DFT-r2SCAN gives ordered Cs0.25Rb0.75F (#221) a unit cell volume (8 atoms) of 189.9 Å³ and a volume per atom of 23.74 Å³. DFT-r2SCAN predicts that CaCu6In6 (#71) has a volume of the unit cell (Z = 2) of 456.0 Å³.